hexagonal RhZn2Ga [P6_3/mmc] by PBEsol+DMFT => linear specific heat coefficient γ 4.244 mJ/(mol K²)
tetragonal Sc3HfAg2 [P4/mmm] by r2SCAN => distance to the convex hull 38 meV/atom, crystal binding energy relative to isolated atoms 4.18 eV per atom, Fermi-level density of states 0.86 per eV per atom, Sommerfeld constant without mass enhancement 12.12 mJ/(mol K²), volumetric mass density 6.97 g/cm3, formation energy per atom including spin-orbit coupling -0.153 eV per atom
2H-LiNbS2 by r2SCAN => heat capacity Cv at 50 K 8.0 J/(mol K), heat capacity Cv at 100 K 34.4 J/(mol K), heat capacity Cv at 200 K 72.0 J/(mol K), heat capacity Cv at 298 K 85.6 J/(mol K), heat capacity Cv at 600 K 96.0 J/(mol K), heat capacity Cv at 1000 K 98.4 J/(mol K)
monoclinic Li4Sr3Ge2N6 [C2/m] by r²SCAN, quasi-harmonic to first order, at constant pressure, with the electrons' part, if any => r2SCAN isobaric heat capacity at 300 K 296 J/(mol K)
rhombohedral ordered YTe0.75S0.25 [R-3m] by r²SCAN+rVV10 => distance to the convex hull 55 meV/atom, crystal binding energy relative to isolated atoms 5.22 eV per atom, Fermi-level density of states 0.39 per eV per atom, Sommerfeld constant without mass enhancement 1.82 mJ/(mol K²), volumetric mass density 5.95 g/cm3, formation energy per atom including spin-orbit coupling -1.718 eV per atom
Co3Sn2 with 1/12 substitution of Co atoms by Au by r2SCAN => volume change on formation from the elements -11.0 %, energy of formation ΔEf 0.0343 eV/atom, decomposition energy (compound minus competing phases) 0.067 eV/atom
Pd2In [Pnma], (001) surface, 8.2 Å film by PBEsol+DMFT => linear specific heat coefficient γ 2.019 mJ/(mol K²)
LaPtPdIn [P63mc], (10-10) surface, 4.0 Å film by PBEsol+DMFT => linear specific heat coefficient γ 8.296 mJ/(mol K²)
HfZr2NbN4 [P3m1] by PBEsol+DMFT => linear specific heat coefficient γ 7.616 mJ/(mol K²)
cubic NiRh2S4 [Fd-3m] by r2SCAN => vibrational entropy at 50 K 10.5 J/(mol K), vibrational entropy at 100 K 44.8 J/(mol K), vibrational entropy at 200 K 119.0 J/(mol K), vibrational entropy at 298 K 177.1 J/(mol K), vibrational entropy at 600 K 291.9 J/(mol K), vibrational entropy at 1000 K 379.4 J/(mol K)
DyZn3 [Pnma] by r2SCAN => distance to the convex hull 0.0 meV/atom, Fermi-level density of states 0.42 per eV per atom, Sommerfeld constant without mass enhancement 3.96 mJ/(mol K²), volumetric mass density 8.34 g/cm3
tetragonal TiMnGa4 [P4/mmm] by r2SCAN => distance to the convex hull 125 meV/atom, crystal binding energy relative to isolated atoms 3.43 eV per atom, Fermi-level density of states 0.13 per eV per atom, Sommerfeld constant without mass enhancement 1.86 mJ/(mol K²), volumetric mass density 6.10 g/cm3